DFT results

r2SCAN+U predicts that BaCuFeF7 [Cc] (at 300 K) has a frequency below which heat is carried (50%) of 39 cm-1 and a frequency below which heat is carried (90%) of 130 cm-1.
PBEsol+DMFT predicts that ScCdPd4 [F-43m] has a largest lasting moment of a d shell in the paramagnet of 0.026 μB, a largest instantaneous moment of a d shell of 0.644 μB and a mass enhancement of the quasiparticles of 1.046.
PBEsol gives tetragonal AlSnMn [No. 131] a lowest optical phonon at the zone centre (negative if imaginary) of 66.89 cm⁻¹.
r2SCAN gives monoclinic La<sub>5</sub>O<sub>2</sub>NS<sub>4</sub> [No. 12] (remark: without LO-TO splitting) a highest zone-center phonon of 514 cm⁻¹.
r2SCAN predicts that Ba2AuAl7 [P-4m2] has a permittivity at 633 nm (ε1) of 0.75 and a permittivity at 633 nm (ε2) of 30.
r2SCAN gives tetragonal Au<sub>3</sub>Ag<sub>5</sub> [No. 119] a calculated band gap of 0.00 eV.
r2SCAN+U gives trigonal NpTlCsBr<sub>6</sub> [No. 163] a field gradient Vzz (Cs) of 3.33 ×10²¹ V/m², a field gradient's asymmetry (Cs) of 0.00, a quadrupole coupling size (Cs) of 0.276 MHz, a highest NQR line (Cs) of 0.059 MHz, a field gradient Vzz (Tl) of 7.15 ×10²¹ V/m² and a field gradient's asymmetry (Tl) of 0.00.
r2SCAN with HSE06 band edges gives S_As in BiIr₂Ti₂As [No. 6] (1b site (0.12, 0.5, 0.88), under growth conditions most favorable to the defect) (remark: further charges may be stable) a formation energy with Fermi level at valence band top (charge +1) of 1.56 eV and a formation energy with Fermi level at valence band top (charge 0) of 2.79 eV.
r2SCAN with HSE06 band edges predicts that F on Se's site in ZnAl2Se4 [I-4] (remark: further charges may be stable) has a transition level above valence band (+1/-1) of 2.42 eV and a transition level below conduction band (+1/-1) of 0.88 eV.
r2SCAN+U gives rhombohedral TiGaSc<sub>2</sub>O<sub>6</sub> [No. 146] a formation energy of -3.25 eV per atom.
r2SCAN predicts that tetragonal SnTiO<sub>4</sub> [No. 109] (remark: signs depend on the cell's orientation) has a piezoelectric strain coefficient (d15) of 4.7 pC/N, a piezoelectric strain coefficient (d31) of 0.6 pC/N and a piezoelectric strain coefficient (d33) of -0.1 pC/N.
r2SCAN+rVV10 predicts that trigonal La<sub>3</sub>Se<sub>2</sub>S [No. 164] has a reflectance (450 nm) of 18 %, a reflectance (550 nm) of 20 %, a reflectance (633 nm) of 48 % and a reflectance (650 nm) of 55 %.
r2SCAN with HSE06 band edges gives O on N's site in RbC4N5 [P21/c] (site 4e at 0.43 0.22 0.77, in equilibrium with the phases into which the crystal would decompose) a formation energy with Fermi level in mid gap of 2.51 eV.
PBEsol gives α-quartz SiO<sub>2</sub> [No. 152] a lowest optical phonon at the zone centre (negative if imaginary) of 121.8 cm⁻¹.
GW (G0W0@r2SCAN) gives ScF3 [Pm-3m] a calculated least direct gap of 12.22 eV, a quasiparticle weight at valence top of 0.78 and a quasiparticle weight at conduction bottom of 0.82.
r2SCAN predicts that tetragonal Ir<sub>5</sub>Hf<sub>4</sub>Mg [No. 123] has an interband ε2 (3 eV) of 12 and an interband ε2 (5 eV) of 14.
PET-OMAD-S (machine-learned potential) predicts that monoclinic GaAl<sub>2</sub>Zr<sub>6</sub>C<sub>3</sub> [No. 12] (biaxial ε<sub>∥</sub> = -1%, (001) plane) has a lowest optical phonon at the zone centre (negative if imaginary) of 94.12 cm⁻¹.
HSE06 predicts that tetragonal Rb<sub>2</sub>Te [No. 129] has a formation energy of -1.06 eV per atom.
r2SCAN gives trigonal GaCoGe<sub>2</sub> [No. 164] a density of 7.13 g/cm³, an energy above competing phases of 47 meV/atom, a cohesive energy of 3.89 eV/atom and a states at Fermi level of 0.28 per eV per atom.
DD-RSH-CAM predicts that LaO2 [Immm] has a calculated widest gap near the Fermi level of 6.115 eV and a calculated gap between filled and empty levels of 6.115 eV.
r2SCAN predicts that monoclinic GaPbF<sub>5</sub> [No. 15] has a median energy of the optical transitions of 9.693 eV.
rMS-RPBEl gives HfMnCoRh [F-43m] (+0.5% uniaxial strain along [001]) a magnetic moment of 1.29 μB per atom.
r2SCAN+rVV10 predicts that Rb3KTl4Cl8 [R-3m] has a hole mass (in the ab plane) of 5.0 m_e and a hole mass (along c) of 3.6 m_e.
r2SCAN predicts that monoclinic BeP [No. 12] has a volume of 14.9 Å³ per atom.